Simulation summary

SevenNet-l3i5 (machine-learned potential) gives InCd2NaS4 (space group Pmm2) a unit cell volume of 216.5 Å³ and a number of atoms in the cell of 8.

PBEsol gives ZrHfSr2P4 (space group Imma) a unit cell volume (32 atoms) of 698.3 Å³ and a volume per atom of 21.82 Å³.

MACE-MPA-0+D3(BJ) (machine-learned potential) predicts that TaYO4 (space group I-4m2) has a unit cell volume (Z = 2) of 179.6 Å³.

PET-OMat-S (machine-learned potential) predicts that D03 Mg3La has a unit cell volume of 419.2 Å³ and a number of atoms in the cell of 16.

MS-B86bl gives CuRh (space group Pm-3m) a unit cell volume (Z = 1) of 25.46 Å³ and a volume per atom of 12.73 Å³.

CHGNet 0.3.0+D3(BJ) (machine-learned potential) gives C4H12Sn (space group Pnma) a unit cell volume of 553.5 Å³ and a number of formula units Z of 4.

MACE-MPA-0 (machine-learned potential) gives SnCo2Sc (space group P4/mmm) a unit cell volume of 59.55 Å³, a number of atoms in the cell of 4 and a volume per atom of 14.89 Å³.

PBEsol predicts that Ni2TaZn (space group P4/mmm) has a unit cell volume of 50.73 Å³ and a number of atoms in the cell of 4.

SevenNet-l3i5 (machine-learned potential) predicts that CrN (space group I4/mmm) has a unit cell volume of 35.92 Å³, a number of formula units Z of 2 and a volume per atom of 8.981 Å³.

r²SCAN+D3(BJ) predicts that PdPtTe2S2 (space group Pm) has a unit cell volume of 126.3 Å³ and a number of formula units Z of 1.

PBE+D3(BJ) gives CuNa2F4 (space group P21/c) a unit cell volume (14 atoms) of 173.3 Å³.

PBEsol gives Fe2Pd3Ag (space group P4/mmm) a unit cell volume (6 atoms) of 83.97 Å³.

r²SCAN+rVV10 gives Zn(OH)2·3H2O (space group C2) a unit cell volume (Z = 4) of 394.8 Å³.

PBEsol predicts that GaPtGe (space group F-43m) has a unit cell volume (Z = 4) of 211.1 Å³.

PBEsol predicts that Sc2InGa2N5 (space group C2/m) has a unit cell volume of 215.0 Å³ and a number of formula units Z of 2.

r2SCAN gives AgAl2Si2As5 (space group C2) a unit cell volume of 448.4 Å³ and a number of atoms in the cell of 20.